Simulation summary

HSE06 run on CaGaSiAs3 (Cc) finished: theoretical minimum direct energy gap = 2.00 eV
HSE06 run on Ga4Ge3O12 (C2/m) finished: theoretical minimum direct energy gap = 3.96 eV, theoretical band gap including spin-orbit coupling = 3.96 eV, theoretical density = 5.89 g cm⁻³, formation energy ΔEcp relative to the most competing phases = 12 meV/atom